First-principles data

1. FeV(PO4)2(OH)2 in P-1: r2SCAN+U average electron effective mass 3.10 m_0
2. Ba2AgInO4 in P4/mmm: r2SCAN meta-GGA average electron effective mass 0.34 m_0
3. CuV3O8 in P-1: r2SCAN meta-GGA average electron effective mass 3.00 m_0
4. SrAlGeH in P3m1, +1% biaxial strain in the (10-10) plane: r2SCAN meta-GGA average electron effective mass 0.26 m_0
5. C18H26N2O10P2 in P-1: r2SCAN+rVV10 average electron effective mass 3.50 m_0
6. C32H34 in P-1: r2SCAN+rVV10 average electron effective mass 7.60 m_0
7. BaWN3 in P1: r2SCAN meta-GGA average electron effective mass 1.40 m_0
8. BaS in Pm-3m: HSE06 hybrid DFT average electron effective mass 0.38 m_0
9. H2AlCl5 in P1: DFT-LDA average electron effective mass 0.55 m_0
10. Cs2LiAsS4 in Fddd: r2SCAN+rVV10 average electron effective mass 1.10 m_0
11. Li3Pb2NpS6 in C2/m: r2SCAN meta-GGA average electron effective mass 18.00 m_0
12. BaSrCa2O2S2 in P3m1: r2SCAN meta-GGA average electron effective mass 0.39 m_0
13. Li2MgSiSe4 in Pmn2_1: r2SCAN meta-GGA average electron effective mass 0.49 m_0
14. CdTe2O5 in C2/c: DFT (PBEsol) average electron effective mass 0.39 m_0
15. Ca4AsPO in I4mm: DFT (PBEsol) average electron effective mass 0.27 m_0
16. Ba6CmO8 in Fm-3m: r2SCAN meta-GGA average electron effective mass 3.80 m_0